- Ca2Ni4ZnSn3 (P-4m2): r²SCAN unscreened free-carrier plasma energy ħω_p 4.50 eV, minimum principal-axis bare plasma energy ħω_p,min 3.75 eV, lowest plasmon energy 12.93 eV, localised surface plasmon Q factor (−ε1/ε2) for 633 nm light 0.53, total solar absorptance of an opaque surface 37 %, visible light transmission (VLT) through a 10 nm film 36 %
- CoAsS (No. 198): r²SCAN + spin-orbit coupling (remark: The undoped crystal's own electrons and holes change the coefficient by 10 μV/K or more up to 10¹⁸ per cm³ at 900 K, and the second set's often at heavier doping and lower temperature too. Those values hang on the gap, and on giving electrons and holes the same relaxation time. r2SCAN usually makes a gap too narrow. HSE06 gives these bands a gap of 1.72 eV) intrinsic electrical conductivity divided by the relaxation time at 600 K 0.00063 ×10¹⁸ per Ω m s, intrinsic electrical conductivity divided by the relaxation time at 900 K 0.036 ×10¹⁸ per Ω m s
- Sr8RhAu2 (110) surface (No. 12), slab thickness = 7.6 Å: HSE (remark: doubtful: it includes the strain energy of another functional's geometry) E_surf 0.44 J/m^2
- Ba3B2N4 (No. 19), 300 K: r²SCAN median mean free path of heat carriers 12 nm, median group velocity vg of the heat carriers 1.7 km s⁻¹, median phonon scattering time for heat-carrying modes 6.5 ps
- Hf2ZnGa (No. 123): GGA-PBEsol frequency of the lowest Γ-point optical mode (negative values denote imaginary frequencies) 87.43 1/cm
- GdGa3 (No. 194): r²SCAN atomic volume 19.5 Å³/atom
- GeRuS (No. 31): r²SCAN r.m.s. amplitude of vibration of germanium parallel to the a axis at 298 K 0.074 Å, rms displacement of Ge along the b axis at 298 K 0.061 Å, Ge c-axis RMS displacement at 298 K 0.063 Å, r.m.s. amplitude of vibration of ruthenium parallel to the a axis at 298 K 0.053 Å, rms displacement of Ru along the b axis at 298 K 0.051 Å, Ru c-axis RMS displacement at 298 K 0.052 Å
- CaBi2O4 (No. 43): r²SCAN energy offset between the first and second valence bands 1.36 eV
- LiBa2Fe2N3 (No. 15): r²SCAN calculated energy gap 0.71 eV
- ordered Sn0.5Ge0.5Sc2Se4 (No. 160): GGA-PBEsol electron effective mass m* 0.81 m0
- La3Ge (No. 62): r²SCAN La 5d PDOS at EF (states/eV/La atom) 0.60, La 4f PDOS at EF (states/eV/La atom) 0.054, Ge 4s PDOS at EF (states/eV/Ge atom) 0.015, Ge 4p PDOS at EF (states/eV/Ge atom) 0.11
- Ag2Au4Sn (No. 65): r²SCAN NN Au–Au separation 2.78 Å, first-neighbor distance r(Ag–Au) 2.81 Å, first-neighbor distance r(Au–Sn) 2.85 Å